First-principles data

MoCoB₂(210) slab [Pnma, no. 62], NSP calculation
functional: GGA-PBEsol
γ_surf: 2.91 J m-2

WO₃(101̄0) slab [P6₃, no. 173]
functional: r²SCAN
remark: may be polar
γ_surf: 2.30 J m-2

LaCrTeO₆(101̄1) slab [P3̄1c, no. 163]
functional: r²SCAN
remark: may be polar
γ_surf: 1.32 J m-2

ordered Zr₀.₅Ti₀.₅O₂(001) slab [P2₁, no. 4], t_film = 5.1 Å
functional: r²SCAN
γ_surf: 2.43 J m-2